| Compound | Space group | Functional | Remark | c-axis κ_lat at 300 K [W m-1 K-1] |
|---|---|---|---|---|
| InGaAl₃Sb₅ | R3m | PBEsol | doubtful | 8.553 |
| Y₂PbSnO₆ | R3̄ | PBEsol | doubtful | 3.253 |